Compound & Functional & Remark & Computed E$_{gap}$ (incl. tail states) [eV] \\
\hline
silicon aluminum oxynitride glass (Al/(Si+Al) = 0.39, N/(N+O) = 0.23) & HSE06 & a learned potential made the glass & 4.720 \\
Mg$_{0.56}$Si$_{0.38}$Al$_{0.06}$O$_{1.41}$ glass & HSE06 & a learned potential made the glass & 5.166 \\
silicon aluminum tantalum oxynitride glass (Al/(Si+Al+Ta) = 0.25, Ta/(Si+Al+Ta) = 0.19, N/(N+O) = 0.29) & HSE06 & a learned potential made the glass & 3.816 \\
Si$_{0.58}$La$_{0.42}$O$_{1.79}$ glass & HSE06 & a learned potential made the glass & 5.740 \\